Calculated properties

Calculations on FeNbF6 in P-1 with spin-polarised G₀W₀@HSE06 yield a margin from the conduction edge up to the lowest empty d level by G0W0 from HSE06 of 0.00 eV.